cubic Cu$_3$NaO$_4$ (Pm$\bar{3}$n, no. 223) | r2SCAN+U+rVV10 | unit-cell volume: 157.9 Å³ | number of atoms in the cell: 16 | volume per atom: 9.870 Å³
tetragonal ordered Sr$_{0.2}$Ca$_{0.8}$O (I4/m, no. 87) | r2SCAN meta-GGA | unit-cell volume: 289.6 Å³ | number of atoms in the cell: 20
monoclinic Sn$_2$GeSi$_9$ (Cm, no. 8) | PET-OMat-S (machine-learned potential) | unit-cell volume: 550.3 Å³ | number of formula units Z: 2
rock-salt InSb (Fm-3m) | vdW-DF-cx | unit-cell volume (Z = 4): 225.9 Å³
orthorhombic MoTa$_3$ (Cmcm, no. 63) | GGA-PBEsol | unit-cell volume (16 atoms): 271.9 Å³
rhombohedral ordered Sc$_{0.5}$Al$_{0.5}$N (R3m, no. 160) | GGA-PBEsol | unit-cell volume (hexagonal axes, 12 atoms): 148.2 Å³
Ag2CdSiTe4 (C2) | PET-OMat-S (machine-learned potential) | unit-cell volume (16 atoms): 519.3 Å³
rhombohedral Cu$_4$AgPt$_2$ (R3m, no. 160) | r2SCAN+D3(BJ) | unit-cell volume (hexagonal axes): 279.6 Å³ | number of atoms in the cell: 21
triclinic VCu$_2$O$_3$ (P$\bar{1}$, no. 2) | r2SCAN+U | unit-cell volume: 131.6 Å³ | number of atoms in the cell: 12
rhombohedral Co$_8$Nb$_3$Ta (R3m, no. 160) | GGA-PBE | unit-cell volume (hexagonal axes): 455.1 Å³ | number of formula units Z: 3
In3BP3As (Cm) | HISS | unit-cell volume (Z = 2): 348.8 Å³
orthorhombic Zr$_2$HfSiO$_8$ (Amm2, no. 38) | MACE-MPA-0 (machine-learned potential) | unit-cell volume (24 atoms): 268.0 Å³
cubic Hg$_3$Te$_2$Br$_2$ (I2$_1$3, no. 199) | r2SCAN+rVV10 | unit-cell volume (Z = 4): 877.5 Å³
Ruddlesden-Popper Cr$_2$Sr$_3$O$_7$ | r2SCAN meta-GGA | unit-cell volume (24 atoms): 291.1 Å³
GeSi5N8 (Pm) | PET-OMat-S+D3(BJ) (machine-learned potential) | unit-cell volume (14 atoms): 150.7 Å³
cubic Cu$_4$YCd (F$\bar{4}$3m, no. 216) | PET-MAD-S 1.6 (machine-learned potential) | unit-cell volume: 364.3 Å³ | number of formula units Z: 4